1. Ge, B substitutional: r2SCAN with HSE06 band edges transition level above valence band (0/-1) 0.01 eV, transition level below conduction band (0/-1) 0.75 eV [measured: Ge (Fd-3m): defect level above the valence band = 0.01 eV (for B, acceptor ionization energy), defect level above the valence band = 0.01 eV (for B, acceptor, substitutional)]
2. braunite (Mn$_{7}$SiO$_{12}$), calculated at 300 K: r2SCAN+U lattice thermal conductivity within one 100 nm grain (a) 2.3 W/(m K), lattice thermal conductivity within one 100 nm grain (b) 2.3 W/(m K), lattice thermal conductivity within one 100 nm grain (c) 2.5 W/(m K)
3. cubic ZnNiHfMg (F$\bar{4}$3m): DFT-PBEsol lowest optical phonon at the zone centre (negative if imaginary) 119.6 cm⁻¹, electron-phonon coupling constant λ 0.346, electrons' mean free path at 300 K 6.383 nm
4. In3AlGaP2As3 (Pm), -1.6% uniaxial strain along [001]: DFT (r2SCAN) electron effective mass 0.09 m_e